DFT results

DFT (PBEsol) predicts that Cd₂STe (No. 115) has a unit cell dimension a of 4.371 Å, a length of lattice vector c of 6.136 Å, a crystallographic density Dx of 5.445 g/cm3 and an average nearest-neighbour interatomic distance of 2.621 Å.